Computed values

formula, symmetry, case, method, change in volume [%]
GaAl₂P₃, P3m1, 8 GPa, DFT-r2SCAN, -7.269
CsBe₄P₃, P4/mmm, 8 GPa, DFT-HSE06, -10.83
delafossite CuGaO2, R-3m, at 10 GPa, DFT-r2SCAN, -5.234
anatase-type ZrO₂, I4₁/amd, 8 GPa, DFT-HSE06, -3.862
PdNi₂Si₂, I4/mmm, 2 GPa, DFT-r2SCAN, -1.180
BSe, R-3m, at 4 GPa, HSE06+D3, -9.515
Sn2Pb2SSe3, P3m1, at 1.5 GPa, DFT-r2SCAN, -4.404
Al2PSb, R3m, at 2 GPa, DFT-r2SCAN, -2.715
PbIn₂SnO₆, R3̄, 1.5 GPa, DFT-HSE06, -1.569
Ni₃Sb, P6₃/mmc, 20 GPa, DFT-r2SCAN, -8.316
Pb₄Sn₂Se₅Te, P3m1, 4 GPa, DFT-PBEsol, -6.476
ScInAlN3, P3m1, at 2 GPa, DFT-r2SCAN, -0.878
Co₆TiSi₄, P6̄m2, 4 GPa, DFT-r2SCAN, -1.670